First-principles data

Calculations on Ba₄RbF₁₀ (space group I4/mmm) with DFT (r2SCAN) yield a unit cell volume of 614.7 Å³ and a number of atoms in the cell of 30.
With r²SCAN+rVV10, we obtain for Cr₂Mn₃Te₈ (space group P-3m1) a unit cell volume (Z = 1) of 339.2 Å³.
With DFT (r2SCAN), we obtain for ZrCaAs₂ (space group R3m) a cell volume (hexagonal axes) of 282.2 Å³ and a number of formula units Z of 3.
With DFT (r2SCAN), we obtain for TlLiNaRbF₆ (space group P2₁/c) a unit-cell volume (40 atoms) of 592.8 Å³.
With DFT (r2SCAN), we obtain for Ir₂EuP₂ (space group P3₂21) a cell volume (Z = 3) of 273.4 Å³.
With DFT (r2SCAN), we obtain for Zr₃YGdN₅ (space group R3m) a unit-cell volume (hexagonal axes, Z = 3) of 390.9 Å³ and a volume per atom of 13.03 Å³.
Calculations on AlLaN₂ (space group I-42d) with DFT (r2SCAN) yield a volume of the unit cell of 225.6 Å³, a number of atoms in the cell of 16 and a volume per atom of 14.10 Å³.
Calculations on Rb2AgAsF6 (space group Fm-3m) with DFT (r2SCAN) yield a cell volume of 694.6 Å³, a number of atoms in the cell of 40 and a volume per atom of 17.36 Å³.
Calculations on B1 LiCl with DFT-PBE yield a volume of the unit cell (Z = 4) of 136.2 Å³.
Calculations on ZnGe₂P₂ (space group I4₁/amd) with DFT (r2SCAN) yield a volume of the unit cell (20 atoms) of 411.2 Å³.
With DFT-PBEsol, we obtain for AgCuPtPdNa₂ (space group P-1) a volume of the unit cell of 104.1 Å³ and a number of atoms in the cell of 6.
Calculations on Cr2SiO4 (space group Fddd) with r²SCANh yield a cell volume (Z = 8) of 610.4 Å³ and a volume per atom of 10.90 Å³.